| Crystal | Space group | Functional | Result |
|---|---|---|---|
| Au3AlSbP | P21/m | PET-MAD-S 1.6 (machine-learned potential) | unit cell volume (12 atoms) 231.5 Å³ |
| intermetallic Nd3Lu4Mg13 | P4mm | r2SCAN meta-GGA | unit cell volume 514.0 Å³; number of formula units Z 1; volume per atom 25.70 Å³ |
| nickel tin boride (Ni20Sn3B6) | Fm-3m | r2SCAN meta-GGA | unit cell volume 1184 Å³; number of formula units Z 4 |
| intermetallic La2IrZn | Amm2 | r2SCAN meta-GGA | unit cell volume (Z = 2) 206.2 Å³ |
| intermetallic Pd4CuAl3 | P4/mmm | r2SCAN meta-GGA | unit cell volume (8 atoms) 111.2 Å³ |
| hafnium titanium zirconium oxide (Hf3TiZr4O4) | P3m1 | r2SCAN meta-GGA | unit cell volume 183.7 Å³; number of formula units Z 1 |
| ThGeTe | P4/nmm | r2SCAN+rVV10 | unit cell volume (Z = 2) 164.1 Å³; volume per atom 27.35 Å³ |
| C16H20Te2 | P-1 | r2SCAN+rVV10 | unit cell volume 382.8 Å³; number of atoms in the cell 38; volume per atom 10.07 Å³ |